Simulation summary

| formula | symmetry | system | functional | result |
|---|---|---|---|---|
| In5AlN4P2 | P3m1 | +2% uniaxial strain along [11-20] | r²SCAN | density of states within about 0.4 eV of the Fermi level 0.076 states/eV per atom; energy relative to the unstrained cell 2.064 meV/atom; uniaxial stress, positive in tension 2.018 GPa |
| ZrGaAl2 | Fmmm | - | vdW-DF2 | density of states within about 0.4 eV of the Fermi level 0.343 states/eV per atom |
| Y2Ni4Si2AsP | Amm2 | - | r²SCAN+rVV10 | density of states within about 0.4 eV of the Fermi level 0.474 states/eV per atom |
| HfZrO2 | P321 | - | PBEsol | density of states within about 0.4 eV of the Fermi level 0.076 states/eV per atom; shear modulus (Hill average) 130.1 GPa; Young's modulus (Hill average) 326.1 GPa; highest zone-centre vibration of the computed cell 550.0 cm⁻¹; energy of mixing from ZrO and HfO in the P-62m structure 0.880 meV/atom; Poisson's ratio (Hill average) 0.254 |